r²SCAN predicts that ScBa₂AsO₆ (Fm3̄m) (at T = 300 K) has a heat-carrier mean free path (median) of 72 nm, a median v_g of heat-carrying phonons of 3.5 km s⁻¹ and a median lifetime of heat-carrying phonons of 19 ps.

r²SCAN predicts that loellingite iron diarsenide (at T = 300 K) has a heat-carrier mean free path (median) of 50 nm, a median v_g of heat-carrying phonons of 2.9 km s⁻¹ and a median lifetime of heat-carrying phonons of 18 ps.

r²SCAN gives Sr₂PtH₆ (strontium platinum hydride) (Cmce) (at T = 300 K) a heat-carrier mean free path (median) of 9.5 nm, a median v_g of heat-carrying phonons of 1.9 km s⁻¹ and a median lifetime of heat-carrying phonons of 5.8 ps.

r²SCAN+U predicts that BaCr₂P₄O₁₄ (P1̄) (at T = 600 K) has a heat-carrier mean free path (median) of 8.5 nm, a median v_g of heat-carrying phonons of 2.8 km s⁻¹ and a median lifetime of heat-carrying phonons of 3.2 ps.

r²SCAN predicts that perovskite copper selenite (at T = 600 K) has a heat-carrier mean free path (median) of 11 nm, a median v_g of heat-carrying phonons of 2.4 km s⁻¹ and a median lifetime of heat-carrying phonons of 4.0 ps.

r²SCAN gives FePSe (P2₁/c) (at T = 600 K) a heat-carrier mean free path (median) of 38 nm, a median v_g of heat-carrying phonons of 3.8 km s⁻¹ and a median lifetime of heat-carrying phonons of 9.3 ps.

r²SCAN+U predicts that La2CoHfO6 (P21/c) (at 300 K) has a heat-carrier mean free path (median) of 48 nm, a median v_g of heat-carrying phonons of 2.6 km s⁻¹ and a median lifetime of heat-carrying phonons of 13 ps.

r²SCAN predicts that BaPdV2O8 (P-3) (at 300 K) has a heat-carrier mean free path (median) of 10 nm, a median v_g of heat-carrying phonons of 2.3 km s⁻¹ and a median lifetime of heat-carrying phonons of 4.8 ps.

r²SCAN+rVV10 gives SrSn₄Se₈ (strontium tin selenide) (R3̄m) (at T = 300 K) a heat-carrier mean free path (median) of 14 nm, a median v_g of heat-carrying phonons of 1.5 km s⁻¹ and a median lifetime of heat-carrying phonons of 8.0 ps.

r²SCAN+rVV10 gives Sr₄TeS₃ (R3̄m) (at T = 300 K) a heat-carrier mean free path (median) of 26 nm, a median v_g of heat-carrying phonons of 2.2 km s⁻¹ and a median lifetime of heat-carrying phonons of 12 ps.

r²SCAN predicts that Zr₅Ge₄ (zirconium germanide) (P4₁2₁2) (at T = 300 K) has a heat-carrier mean free path (median) of 43 nm, a median v_g of heat-carrying phonons of 3.1 km s⁻¹ and a median lifetime of heat-carrying phonons of 13 ps.

r²SCAN gives Ba2HfTiN4 (P4mm) (at 300 K) a heat-carrier mean free path (median) of 23 nm, a median v_g of heat-carrying phonons of 2.3 km s⁻¹ and a median lifetime of heat-carrying phonons of 11 ps.

r²SCAN predicts that Sc₃ZrO₆ (scandium zirconium oxide) (P2₁/m) (at T = 600 K) has a heat-carrier mean free path (median) of 8.2 nm, a median v_g of heat-carrying phonons of 3.8 km s⁻¹ and a median lifetime of heat-carrying phonons of 2.4 ps.

r²SCAN predicts that SrCaSn2O6 (Pmc21) (at 600 K) has a heat-carrier mean free path (median) of 16 nm, a median v_g of heat-carrying phonons of 3.4 km s⁻¹ and a median lifetime of heat-carrying phonons of 4.4 ps.

r²SCAN gives BaCaTi2O6 (Amm2) (at 300 K) a heat-carrier mean free path (median) of 16 nm, a median v_g of heat-carrying phonons of 3.4 km s⁻¹ and a median lifetime of heat-carrying phonons of 5.2 ps.